formula; symmetry; method; result
LiHfIrSi; F-43m; r2SCAN + SOC; "magnitude of the valence-band spin splitting 50 meV; k-linear spin-splitting coefficient of the valence band 0.34 eV Å; spin-orbit-induced spin splitting in the conduction band 0.00 meV; spin-splitting parameter α of the conduction band 0.16 eV Å"
titanium disulfide (TiS₂); P6₃mc; r2SCAN + SOC; "magnitude of the valence-band spin splitting 0.00 meV; spin-orbit-induced spin splitting in the conduction band 0.00 meV"
Ra₃MgTaNbO₉; P3m1; r2SCAN + SOC; "magnitude of the valence-band spin splitting 0.00 meV; CB split-off energy 0.13 eV; spin-orbit-induced spin splitting in the conduction band 1 meV"
C24H26N4; P-1; r2SCAN + SOC; "magnitude of the valence-band spin splitting 0.00 meV; k-linear spin-splitting coefficient of the valence band 0.00 eV Å; spin-orbit-induced spin splitting in the conduction band 0.00 meV; spin-splitting parameter α of the conduction band 0.00 eV Å"
PdTe₂O₅; C2/c; r2SCAN + SOC; "magnitude of the valence-band spin splitting 0.00 meV; k-linear spin-splitting coefficient of the valence band 0.00 eV Å; spin-orbit-induced spin splitting in the conduction band 0.00 meV; spin-splitting parameter α of the conduction band 0.00 eV Å"
NaAuS4O14; P21/c; r2SCAN + SOC; "magnitude of the valence-band spin splitting 0.00 meV; k-linear spin-splitting coefficient of the valence band 0.00 eV Å; spin-orbit-induced spin splitting in the conduction band 0.00 meV; spin-splitting parameter α of the conduction band 0.00 eV Å"
Rb₂HfSe₃; Cmcm; r2SCAN + SOC; "magnitude of the valence-band spin splitting 0.00 meV; k-linear spin-splitting coefficient of the valence band 0.00 eV Å; spin-orbit-induced spin splitting in the conduction band 0.00 meV; spin-splitting parameter α of the conduction band 0.00 eV Å"
Ba2Sn3S8; C2/m; r2SCAN + SOC; "magnitude of the valence-band spin splitting 0.00 meV; k-linear spin-splitting coefficient of the valence band 0.00 eV Å; spin-orbit-induced spin splitting in the conduction band 0.00 meV; spin-splitting parameter α of the conduction band 0.00 eV Å"